Within r2SCAN, YAcNpO6 (P-31c, #163) is found to have a nearest neighbours (Np–O) of 2.07 Å, a nearest neighbours (Y–O) of 2.26 Å and a nearest neighbours (Ac–O) of 2.56 Å.
Within r2SCAN, Ba3AuSn3 (C2/m, #12) is found to have a nearest neighbours (Sn–Sn) of 2.84 Å, a nearest neighbours (Au–Sn) of 2.87 Å and a nearest neighbours (Ba–Sn) of 3.47 Å.
Ba2PrInSe5 (Cmc21, #36) was studied in r2SCAN+rVV10, where its nearest neighbours (In–Se) equals 2.53 Å, its nearest neighbours (Pr–Se) equals 2.86 Å and its nearest neighbours (Ba–Se) equals 3.28 Å.
CaCrAl11 (C2/m, #12) was studied in r2SCAN, where its nearest neighbours (Al–Al) equals 2.61 Å, its nearest neighbours (Cr–Al) equals 2.61 Å and its nearest neighbours (Ca–Al) equals 3.26 Å.
Sc2Pd9Pt (P4/mmm) was studied in r2SCAN, where its nearest neighbours (Pd–Pd) equals 2.78 Å, its nearest neighbours (Pd–Pt) equals 2.78 Å and its nearest neighbours (Sc–Pd) equals 2.78 Å.
Within r2SCAN, Ba2Pd4Si3 (Cmce, #64) is found to have a nearest neighbours (Pd–Si) of 2.48 Å and a nearest neighbours (Ba–Pd) of 3.11 Å.
Ba10CuRu4O20 (I4/m, #87) was studied in r2SCAN+U, where its nearest neighbours (Ru–O) equals 1.90 Å, its nearest neighbours (Cu–O) equals 1.99 Å and its nearest neighbours (Ba–O) equals 2.68 Å.
TiNbZn (P4/nmm, #129) was studied in r2SCAN, where its nearest neighbours (Zn–Zn) equals 2.70 Å and its nearest neighbours (Ti–Nb) equals 2.78 Å.
Within r2SCAN, Nb2Fe6B (I4/mmm, #139) is found to have a nearest neighbours (Fe–B) of 1.96 Å and a nearest neighbours (Nb–Fe) of 2.61 Å.
CaFe2O2(PO4)2 (Fddd) was studied in r2SCAN+U, where its nearest neighbours (P–O) equals 1.53 Å, its nearest neighbours (Fe–O) equals 1.87 Å and its nearest neighbours (Ca–O) equals 2.38 Å.
Within r2SCAN+U, Ta3W(PO4)6 (R3) is found to have a nearest neighbours (P–O) of 1.49 Å, a nearest neighbours (Ta–O) of 1.94 Å and a nearest neighbours (W–O) of 2.10 Å.
Cs2CrBrCl5 (Fmm2, #42) was studied in r2SCAN+U+rVV10, where its nearest neighbours (Cr–Cl) equals 2.27 Å, its nearest neighbours (Cr–Br) equals 2.62 Å and its nearest neighbours (Cs–Cl) equals 3.45 Å.
CoAuF5 (C2/c, #15) was studied in r2SCAN+U, where its nearest neighbours (Au–F) equals 1.94 Å and its nearest neighbours (Co–F) equals 1.95 Å.
FeH2C8O8F12 (P-1) was studied in r2SCAN+U+rVV10, where its nearest neighbours (H–O) equals 1.01 Å, its nearest neighbours (C–O) equals 1.22 Å, its nearest neighbours (C–F) equals 1.33 Å and its nearest neighbours (Fe–O) equals 2.06 Å.
Within r2SCAN, TaVRh (Amm2) is found to have a nearest neighbours (V–V) of 2.37 Å, a nearest neighbours (V–Rh) of 2.38 Å and a nearest neighbours (Ta–Rh) of 2.83 Å.
Within r2SCAN, Ta2PtCu (Pmm2, #25) is found to have a nearest neighbours (Ta–Cu) of 2.68 Å, a nearest neighbours (Pt–Cu) of 2.71 Å and a nearest neighbours (Ta–Pt) of 2.73 Å.
Within r2SCAN, CoPtSi (F-43m, #216) is found to have a nearest neighbours (Co–Si) of 2.38 Å and a nearest neighbours (Pt–Si) of 2.38 Å.
Ba2NiSb2 (Ibam, #72) was studied in r2SCAN+rVV10, where its nearest neighbours (Ni–Sb) equals 2.56 Å and its nearest neighbours (Ba–Ni) equals 3.38 Å.
Within r2SCAN, Fe2RhPt (P4/mmm) is found to have a nearest neighbours (Fe–Rh) of 2.59 Å and a nearest neighbours (Fe–Pt) of 2.67 Å.
Within r2SCAN, Ca3Ac2Sb3O14 (C2/m, #12) is found to have a nearest neighbours (Sb–O) of 1.94 Å, a nearest neighbours (Ca–O) of 2.23 Å and a nearest neighbours (Ac–O) of 2.39 Å.
Y4MgAgAl2 (R-3m, #166) was studied in r2SCAN, where its nearest neighbours (Y–Ag) equals 3.07 Å, its nearest neighbours (Y–Al) equals 3.10 Å and its nearest neighbours (Y–Mg) equals 3.21 Å.
CaGeSi (R3m, #160) was studied in r2SCAN, where its nearest neighbours (Ge–Si) equals 2.48 Å and its nearest neighbours (Ca–Si) equals 3.09 Å.
C15H16INO (P-1, #2) was studied in r2SCAN+rVV10, where its nearest neighbours (C–H) equals 1.08 Å, its nearest neighbours (C–N) equals 1.35 Å, its nearest neighbours (C–O) equals 1.35 Å, its nearest neighbours (C–C) equals 1.36 Å and its nearest neighbours (H–I) equals 2.80 Å.
Within r2SCAN+rVV10, Sc4CBr5 (C2/m, #12) is found to have a nearest neighbours (Sc–C) of 2.20 Å and a nearest neighbours (Sc–Br) of 2.68 Å.
Li2PtF6 (P42/mnm, #136) was studied in r2SCAN, where its nearest neighbours (Pt–F) equals 1.94 Å and its nearest neighbours (Li–F) equals 1.99 Å.
Sr4GeSe5 (I4, #79) was studied in r2SCAN+rVV10, where its nearest neighbours (Ge–Se) equals 2.52 Å and its nearest neighbours (Sr–Se) equals 3.07 Å.
NbPdCu (P-6m2) was studied in r2SCAN, where its nearest neighbours (Pd–Cu) equals 2.51 Å and its nearest neighbours (Nb–Nb) equals 2.69 Å.
Within r2SCAN+rVV10, C13H15BrF4N2 (Cc, #9) is found to have a nearest neighbours (C–H) of 1.08 Å, a nearest neighbours (C–F) of 1.34 Å, a nearest neighbours (C–C) of 1.38 Å, a nearest neighbours (C–N) of 1.46 Å and a nearest neighbours (H–Br) of 2.57 Å.
NiIr2Zn5 (I4/mmm) was studied in r2SCAN, where its nearest neighbours (Ir–Zn) equals 2.58 Å, its nearest neighbours (Ni–Zn) equals 2.58 Å and its nearest neighbours (Zn–Zn) equals 2.58 Å.
Within r2SCAN, NdNi2Ge2 (I4/mmm, #139) is found to have a nearest neighbours (Ni–Ge) of 2.36 Å and a nearest neighbours (Nd–Ge) of 3.19 Å.
Gd(SeO4)Cl (C2/m, #12) was studied in r2SCAN, where its nearest neighbours (Se–O) equals 1.62 Å, its nearest neighbours (Gd–O) equals 2.34 Å and its nearest neighbours (Gd–Cl) equals 2.71 Å.
Hf2FeGa3 (P63/mmc, #194) was studied in r2SCAN, where its nearest neighbours (Fe–Ga) equals 2.56 Å, its nearest neighbours (Ga–Ga) equals 2.56 Å and its nearest neighbours (Hf–Ga) equals 2.96 Å.